Computed values

BEEF-vdW gives Zr2TiVS8 in P-3m1 a unit cell volume of 270.4 Å³ and a number of atoms in the cell of 12.
DFT-r2SCAN predicts that ScBi2SeS3Cl in Cm has a conventional cell volume of 399.9 Å³ and a number of atoms in the cell of 16.
AM05 predicts that stannite Cu2CdGeTe4 has a unit cell volume (Z = 2) of 451.8 Å³.
r2SCAN+D3(BJ) gives Hf3TiSe8 in R-3m a unit cell volume (hexagonal axes) of 899.1 Å³, a number of formula units Z of 3 and a volume per atom of 24.98 Å³.
r2SCAN+rVV10 predicts that CoCuInBi in Pmn21 has a cell volume V (Z = 2) of 139.6 Å³ and a volume per atom of 17.45 Å³.
PET-OMat-S (machine-learned potential) predicts that zircon-type LuVO4 in I41/amd has a conventional cell volume (24 atoms) of 313.3 Å³.
DFT-PBE predicts that LuFe2P2 in I4/mmm has a volume of the conventional unit cell (Z = 2) of 134.2 Å³ and a volume per atom of 13.42 Å³.
DFT-r2SCAN gives RbSc3In3(NO2)F20 in Pm a conventional cell volume of 409.8 Å³ and a number of formula units Z of 1.
DFT-r2SCAN predicts that Ti8C7 in P4332 has a unit cell volume (60 atoms) of 651.6 Å³.
r2SCAN+D3(BJ) gives Cd3HgSe4 in Pm-3m a volume of the unit cell of 182.6 Å³, a number of formula units Z of 1 and a volume per atom of 22.83 Å³.
PET-OMat-S+D3(BJ) (machine-learned potential) predicts that W2S3Se in P2/m has a unit cell volume of 218.5 Å³ and a number of formula units Z of 2.
MACE-MPA-0 (machine-learned potential) gives SnZnTe2 in Cm a volume of the unit cell of 233.9 Å³, a number of atoms in the cell of 8 and a volume per atom of 29.24 Å³.
DFT-PBEsol gives TiPtSiP in P4/nmm a unit-cell volume of 116.5 Å³ and a number of atoms in the cell of 8.
r2SCAN+U gives CsBaVF6 in Imma a unit-cell volume of 685.1 Å³, a number of formula units Z of 4 and a volume per atom of 19.03 Å³.
DFT-r2SCAN gives Ba7Mn6O19 in C2/m a cell volume V (Z = 2) of 862.1 Å³ and a volume per atom of 13.47 Å³.
DFT-PBE gives In2NP in R3m a conventional cell volume (hexagonal axes) of 502.8 Å³, a number of formula units Z of 6 and a volume per atom of 20.95 Å³.